DFT results

r2SCAN + spin-orbit coupling predicts that rhombohedral C6Ca (remark: The undoped crystal's own electrons and holes change the coefficient by 10 μV/K or more up to 10²¹ per cm³ at 300 K, up to 10²¹ at 600 K and up to 10²¹ at 900 K, and the second set's often at heavier doping and lower temperature too. Those values, of which some even have their sign reversed, hang on the overlap, and on giving electrons and holes the same relaxation time. r2SCAN can close a real gap. HSE06 gives these bands no gap) has an intrinsic Seebeck coefficient along the a axis at 300 K of -2 uV/K, an intrinsic Seebeck coefficient along the a axis at 600 K of -4 uV/K, an intrinsic Seebeck coefficient along the a axis at 900 K of -6 uV/K, an intrinsic Seebeck coefficient along the c axis at 300 K of 2 uV/K, an intrinsic Seebeck coefficient along the c axis at 600 K of 2 uV/K and an intrinsic Seebeck coefficient along the c axis at 900 K of 1 uV/K. PET-OMat-S+D3(BJ) (machine-learned potential) gives AsCa4OP (space group I4mm, no. 107) an elastic stiffness constant C44 of 41.13 GPa, a Poisson's ratio νH in the Hill approximation of 0.212, a vL (polycrystal) of 6.326 km s⁻¹, a vt (polycrystal) of 3.826 km s⁻¹ and a Debye temperature from elastic constants of 451.7 K. r2SCAN+U and HSE06 gives Ba2O4V (space group P2_1/c, no. 14) a static εr of 17.8. HSE06 + spin-orbit coupling predicts that AgAlHg2Se4 (space group I-42m, no. 121) has a σa/τ (undoped, 600 K) of 0.00071 ×10¹⁸ per Ω m s, a σa/τ (undoped, 900 K) of 0.027 ×10¹⁸ per Ω m s, a c-axis electrical conductivity per relaxation time σ/τ of the undoped material at 600 K of 0.00066 ×10¹⁸ per Ω m s and a c-axis electrical conductivity per relaxation time σ/τ of the undoped material at 900 K of 0.026 ×10¹⁸ per Ω m s. r2SCAN + spin-orbit coupling predicts that BiSTe (space group C2/m, no. 12) (remark: The undoped crystal's own electrons and holes change the coefficient by 10 μV/K or more up to 10²⁰ per cm³ at 300 K, up to 10²⁰ at 600 K and up to 10²¹ at 900 K, and the second set's often at heavier doping and lower temperature too. Those values, of which some even have their sign reversed, hang on the overlap, and on giving electrons and holes the same relaxation time. r2SCAN can close a real gap. HSE06 gives these bands no gap) has a σ/τ (undoped, best-conducting axis, 300 K) of 54 ×10¹⁸ per Ω m s, a σ/τ (undoped, best-conducting axis, 600 K) of 74 ×10¹⁸ per Ω m s, a σ/τ (undoped, best-conducting axis, 900 K) of 100 ×10¹⁸ per Ω m s, a second-highest principal conductivity over scattering time at 300 K without doping of 15 ×10¹⁸ per Ω m s, a second-highest principal conductivity over scattering time at 600 K without doping of 18 ×10¹⁸ per Ω m s and a second-highest principal conductivity over scattering time at 900 K without doping of 20 ×10¹⁸ per Ω m s. GGA-PBEsol predicts that B7Bi3P2Sb2 (space group R3m, no. 160) (remark: without LO-TO splitting) has an ω_max(Γ) of 744 cm^-1. r2SCAN with hybrid band edges predicts that the GaN/amorphous B0.7Y0.3O1.5 interface (remark: a learned potential made the glass) has a VBO (GaN − B0.7Y0.3O1.5) of 1.55 eV. PBEsol+SOC predicts that Au2V (space group Immm, no. 71) (remark: not the ground state) has an average DOS within approximately ±0.2 eV of the Fermi level of 1.099 states/eV per atom, a largest on-site spin moment of 1.478 Bohr magnetons and a largest absolute orbital contribution to an atom's magnetic moment of 0.082 Bohr magnetons. r2SCAN+U shifted to the HSE06 gap gives AlFeLa2O6 (space group R-3, no. 148) a refractive index extrapolated to infinite wavelength of 2.12, a high-frequency dielectric constant of 4.47, a real part of the complex refractive index at 589 nm of 2.17, an optical birefringence (λ → ∞) of 0.040, an optical birefringence at 589 nm of 0.043 and an Abbe no. of 28. r²SCAN predicts that Br6H16HgN4 (space group P4/mnc, no. 128) has a r2SCAN-calculated gap in the absence of spin-orbit effects of 2.53 eV. r2SCAN+rVV10 gives non-crystalline Al31.2Mg7.9La2.5O58.4 (remark: a learned potential made the glass) a mass density ρm of 3.39 g/cm³. r2SCAN with HSE06 band edges predicts that P on N's site in BeCN2 (space group I-42d) (remark: further charges may be stable) has a number of unpaired electrons per defect of charge +4 of 0.00, a number of unpaired electrons per defect of charge +2 of 0.00, a number of unpaired electrons per defect of charge +1 of 1, a number of unpaired electrons per defect of charge 0 of 0.00 and a number of unpaired electrons per defect of charge -2 of 0.00. r2SCAN+rVV10 predicts that K3Pu2Se6Tl (space group C2/m, no. 12) has an E_above_hull of 28 meV per atom, a cohesive energy of the solid of 3.86 eV per atom, a crystallographic density Dx of 5.85 g/cm³ and an energy of formation including the spin-orbit interaction of -1.466 eV per atom. r2SCAN+rVV10 with HSE06 band edges predicts that Rh(001) on Ga2O3(010) (β-gallia structure) has an Ec − EF at the interface of 1.25 eV. r2SCAN+rVV10 gives C10H5BrCl2N2 (space group P2_1, no. 4) a splitting of the top two valence bands of 0.09 eV. MACE-MPA-0 (machine-learned potential) gives As2In5Sb3 (space group R3m, no. 160) a lowest zone-centre optic mode frequency (negative when imaginary) of 25.92 cm^-1.